Computed values

1. amorphous HfO2 covered by crystalline TiVN2, with 4.5 interfacial O atoms per nm²: r2SCAN with HSE06 band edges (remark: a learned potential made the glass; doubtful) hole barrier 2.736 eV
2. Co2AgNi5 in P2: DFT-r2SCAN volume 11.4 Å³/atom
3. LaCo4Ga8 in I4/mmm: DFT-r2SCAN site moments (Co) 1.47 μB
4. AcPtSn in P-62m: DFT-r2SCAN formation energy -1.08 eV/atom
5. 8H-ZnS in P63mc: DFT-PBEsol lowest optical phonon at the zone centre (negative if imaginary) 33.22 cm⁻¹
6. BiZnFeO5 in P21/c: r2SCAN+U energy above hull 97 meV/atom, density 6.17 g/cm³, formation energy with spin-orbit coupling -1.254 eV/atom
7. CaF2(110) on a Lu2WO6(101) substrate, coincidence cell 3: r2SCAN+rVV10 work of separation 1.20 J/m², shortest distance across 2.10 Å, interface dipole -2.43 eV
8. Pt5Cu7 in P2: DFT-r2SCAN resistivity times mean free path along worst axis 20.8 ×10⁻¹⁶ Ω m²
9. CsVSSe2 in P-1: DFT-PBEsol volume 28.0 Å³/atom
10. ordered Cu3Ga0.5Al1.5 in P21/m: DFT-r2SCAN electrons per atom (filled shells, Cu 3d) 9.7, band centre from the Fermi level (filled shells, Cu 3d) -3.79 eV, electrons per atom (filled shells, Ga 4s) 1.2, band centre from the Fermi level (filled shells, Ga 4s) -7.32 eV, electrons per atom (filled shells, Ga 4p) 2.8, band centre from the Fermi level (filled shells, Ga 4p) -4.11 eV
11. CaNb2O6 in P-31m: DFT-r2SCAN quadrupole coupling size (Nb) 20.1 MHz, highest NQR line (Nb) 3.36 MHz, field gradient Vzz (O) 0.97 ×10²¹ V/m², field gradient's asymmetry (O) 0.53, quadrupole coupling size (O) 0.599 MHz, highest NQR line (O) 0.171 MHz
12. amorphous carbon-hydrogen (73 at.% C and 27 at.% H, density 2.692 g/cm³): r2SCAN+rVV10 (remark: a learned potential made the glass; the glass is under strong stress; this method failed its lab check; its conductivities tend to be low) Allen-Feldman thermal conductivity (600 K) 2.92 W/(m K)